Formula  Space group  Theory  Distance to the convex hull [meV/atom]  Cohesive energy of the solid [eV per atom]  DOS at EF [per eV per atom]  γ_bare [mJ/(mol K²)]  Density [g/cm^3]
Ca2LaS3  P-3m1, no. 164  r2SCAN  40  5.24  0.26  3.66  3.65